Calculated properties

* Sr5Ta6O20 [P-1]: r²SCAN average surface energy of the equilibrium crystal shape 0.85 J m⁻², surface area fraction of the dominant form on the equilibrium crystal shape 48 %, flatness of the Wulff construction 2.28, elongation of the crystal's equilibrium form 1.05, sphericity Ψ of the equilibrium particle shape 0.81, formation energy of a 5 nm nanoparticle -3.194 eV per atom
* NaBaZnAlSe4 [P4/nbm]: r2SCAN+rVV10 (remark: with most of the surface rearranged) average surface energy of the equilibrium crystal shape 0.49 J m⁻², flatness of the Wulff construction 1, elongation of the crystal's equilibrium form 1.24, sphericity Ψ of the equilibrium particle shape 0.96, formation energy of a 5 nm nanoparticle -1.284 eV per atom